First-principles data

orthorhombic Na2PdO2 (No. 71), C-for-O substitution (CO), under the most favorable growth conditions for the defect by r2SCAN with HSE06 band edges → formation energy with Fermi level in mid gap 6.30 eV
MgCd3S3Se (P3m1), at 1 GPa by PBEsol (remark: without LO-TO splitting) → top optical phonon 324 cm⁻¹